When Fe4Co3Ni in Cmmm is calculated with DFT (PBEsol), the cell volume (Z = 2) is 177.2 Å³ and the volume per atom is 11.08 Å³.
We ran HSE06 hybrid DFT on CaFe11O16 in P-4m2 and found that its conventional cell volume is 308.3 Å³ and its number of formula units Z is 1.
We ran PET-OMAD-S (machine-learned potential) on NbAlN in P4/nmm and found that its unit cell volume is 78.04 Å³ and its number of atoms in the cell is 6.
When InGa2PBi2 in I-4m2 is calculated with HSE06 hybrid DFT, the unit-cell volume is 354.8 Å³ and the number of atoms in the cell is 12.
When YPdInO4 in I4mm is calculated with MACE-MPA-0 (machine-learned potential), the volume of the conventional unit cell (14 atoms) is 181.2 Å³ and the volume per atom is 12.95 Å³.
We ran DFT (PBEsol) on NbWMoMn in Imm2 and found that its volume of the unit cell (8 atoms) is 117.4 Å³ and its volume per atom is 14.67 Å³.
When LaRuPtSi2 in P4/nmm is calculated with r2SCAN+rVV10, the volume of the conventional unit cell is 177.3 Å³, the number of atoms in the cell is 10 and the volume per atom is 17.73 Å³.
When Ho2(SO4)3 in C2 is calculated with r2SCAN+rVV10, the cell volume (34 atoms) is 435.2 Å³ and the volume per atom is 12.80 Å³.